[PET-MAD corrected by r2SCAN, by classical dynamics] Na2O2 (space group No. 64), element: Na, temperature: 600, vacancies: 2: log10 Na self-diffusivity (or upper limit) in MD simulations with a DFT-corrected force field at T = 600 K and 2% Na-site vacancy concentration = -7.05 cm²/s, log₁₀ σ_Na (ionic, 600 K, 2% of Na sites vacant, value or upper limit) = -1.80 log₁₀ of S/cm